DFT results

| Formula | Space group | Method | Average distance from Si to its 4 nearest neighbors [angstrom] | Average distance from Ge to its 4 nearest neighbors [angstrom] |
|---|---|---|---|---|
| SiGeO₄ | C2, no. 5 | r²SCAN | 1.618 | 1.732 |